First-principles data

BaCuCmS3 (space group Cmcm); r²SCAN; electron effective mass for density of states calculations 0.68 m_0; effective density of states for electrons at T = 300 K 1.4e+19 cm^-3; separation between the lowest conduction band and the next one of the same spin 0.48 eV; m_h* 1.4 m_0; DOS effective mass m*_DOS (holes) 1.5 m_0; effective DOS N_v (T = 300 K) 4.5e+19 cm^-3
NiPt3O6 (space group Cmmm); r2SCAN+U; electron effective mass for density of states calculations 2.2 m_0; effective density of states for electrons at T = 300 K 8.1e+19 cm^-3; separation between the lowest conduction band and the next one of the same spin 0.12 eV; m_h* 0.80 m_0; DOS effective mass m*_DOS (holes) 6.6 m_0; effective DOS N_v (T = 300 K) 4.2e+20 cm^-3
TaAlCa2O6 (space group I4/m, No. 87); r²SCAN; electron effective mass for density of states calculations 2.8 m_0; effective density of states for electrons at T = 300 K 1.2e+20 cm^-3; CB1–CB2 separation 0.00 eV; m_h* 2.0 m_0; DOS effective mass m*_DOS (holes) 7.5 m_0; effective DOS N_v (T = 300 K) 5.2e+20 cm^-3
WRb2Br4Cl2 (space group C2/m, No. 12); r2SCAN+U+rVV10; electron effective mass for density of states calculations 4.2 m_0; effective density of states for electrons at T = 300 K 2.2e+20 cm^-3; separation between the lowest conduction band and the next one of the same spin 1.01 eV; m_h* 2.7 m_0; DOS effective mass m*_DOS (holes) 2.6 m_0; effective DOS N_v (T = 300 K) 1e+20 cm^-3